{"compound": "GaICl", "space_group": "C2/m", "method": "DFT-HSE06", "calculated lowest direct bandgap [eV]": 3.07, "calculated band gap including spin-orbit coupling [eV]": 2.99, "calculated smallest same-k valence-to-conduction gap with SOC [eV]": 2.99}
{"compound": "ordered Sr₀.₈Ca₀.₂S", "space_group": "No. 139", "method": "DFT-HSE06", "calculated lowest direct bandgap [eV]": 3.47, "calculated band gap including spin-orbit coupling [eV]": 3.38}
{"compound": "Lu₂MgCrO₆", "space_group": "No. 2", "method": "r²SCAN+U", "calculated lowest direct bandgap [eV]": 0.96}
{"compound": "BiSc(BO3)2", "space_group": "R-3", "method": "DFT-HSE06", "calculated lowest direct bandgap [eV]": 5.31, "calculated band gap including spin-orbit coupling [eV]": 4.26, "calculated smallest same-k valence-to-conduction gap with SOC [eV]": 4.40}
{"compound": "KGeO₂(OH)", "space_group": "No. 36", "method": "DFT-r2SCAN", "calculated lowest direct bandgap [eV]": 4.29}
{"compound": "CuCd(AsO4)(OH)", "space_group": "Pnma", "method": "DFT-HSE06", "calculated lowest direct bandgap [eV]": 3.42}
{"compound": "Nd₃GaO₆", "space_group": "No. 36", "method": "DFT-HSE06", "remark": "4f levels left out", "calculated lowest direct bandgap [eV]": 5.45, "calculated band gap including spin-orbit coupling [eV]": 5.26}
{"compound": "ordered Mg₀.₅Zn₀.₅S", "space_group": "No. 31", "method": "DFT-HSE06", "calculated lowest direct bandgap [eV]": 3.90, "calculated band gap including spin-orbit coupling [eV]": 3.89}
{"compound": "rubidium tellurite", "space_group": "No. 12", "method": "DFT-HSE06", "calculated lowest direct bandgap [eV]": 4.92}
{"compound": "C₁₄H₁₀CuN₂O₈", "space_group": "No. 2", "method": "r²SCAN+rVV10", "calculated lowest direct bandgap [eV]": 1.42}
{"compound": "SrCo₄O₈", "space_group": "No. 12", "method": "DFT-HSE06", "calculated lowest direct bandgap [eV]": 2.50}
{"compound": "Na2SnF6", "space_group": "P42/mnm", "method": "r²SCAN0", "calculated lowest direct bandgap [eV]": 9.21, "mass per unit volume [g cm⁻³]": 3.68, "decomposition energy ΔEd (compound minus competing phases) [meV per atom]": -63, "experiment": "Na2SnF6 (tetragonal): density = 3.64 g/cm³"}